Calculated properties

* tetragonal Hf$_3$ZrGe$_4$Sb$_4$ (I4mm, No. 107): AM05 unit cell volume 491.6 Å³, number of formula units Z 2
* orthorhombic Ag$_2$HgSiSe$_4$ (Pmn2$_1$, No. 31): DFT (PBEsol) unit cell volume (Z = 2) 401.4 Å³, volume per atom 25.09 Å³
* orthorhombic OsOBr$_2$ (Immm, No. 71): rev-vdW-DF2 volume of the unit cell (Z = 2) 167.6 Å³, volume per atom 20.95 Å³
* tetragonal hydrogen (I4/mmm, No. 139): PET-MAD-S 1.6+D3(BJ) (machine-learned potential) unit cell volume (4 atoms) 54.92 Å³
* cubic Ho$_3$AlN (Pm$\bar{3}$m, No. 221): DFT (r2SCAN) cell volume V 105.1 Å³, number of formula units Z 1
* orthorhombic MgZnTh$_2$N$_4$ (Pmm2, No. 25): DFT (r2SCAN) unit cell volume 125.8 Å³, number of atoms in the cell 8, volume per atom 15.72 Å³
* orthorhombic TaMo$_5$ (Cmmm, No. 65): r2SCAN+SOC unit cell volume 191.7 Å³, number of formula units Z 2
* CdSnF6 (R-3): DFT (PBE) conventional cell volume (hexagonal axes, Z = 3) 400.2 Å³
* monoclinic Ta$_2$W$_2$Ti (C2/m, No. 12): DFT (r2SCAN) unit-cell volume 168.0 Å³, number of atoms in the cell 10
* monoclinic Sc$_3$AsS$_2$Se$_4$ (Cm, No. 8): rVV10 volume of the conventional unit cell (20 atoms) 467.5 Å³
* tetragonal PbLuMn$_2$Te$_8$ (P4mm, No. 99): DFT (PBEsol) unit cell volume 358.2 Å³, number of formula units Z 1
* hexagonal U$_3$Co$_7$B$_2$ (P6$_3$/mmc, No. 194): DFT (r2SCAN) conventional cell volume (24 atoms) 294.2 Å³
* orthorhombic potassium hexafluoroantimonate (Cmcm, No. 63): DFT (PBE) cell volume (Z = 4) 878.1 Å³
* tetragonal BaAl$_2$SnO$_6$ (P4/mmm, No. 123): DFT (PBEsol) volume of the unit cell (Z = 1) 106.6 Å³
* RuRhAl (I4mm): DFT (PBEsol) volume of the conventional unit cell (6 atoms) 80.87 Å³, volume per atom 13.48 Å³
* monoclinic K$_2$TaTcN$_4$ (P2$_1$, No. 4): r2SCAN+rVV10 unit cell volume (Z = 2) 286.4 Å³, volume per atom 17.90 Å³